Computed values

Crystal	Space group	Case	Functional	Result
α-cristobalite GeO2	P41212	(001) surface, 7.2 Å film	MACE-MPA-0+D3(BJ) (machine-learned potential)	surface energy 1.5 J/m^2
La3CoGa10	Pmmm	-	DFT (r2SCAN)	average QTAIM atomic volume of La 23.2 Å3; average QTAIM atomic volume of Co 14.8 Å3; average QTAIM atomic volume of Ga 20.1 Å3